Calculated properties

[HISS] As2TeS2 in C2: HISS-predicted energy gap = 2.13 eV, calculated smallest vertical gap relative to the band gap Eg, both from HISS = 0.50 eV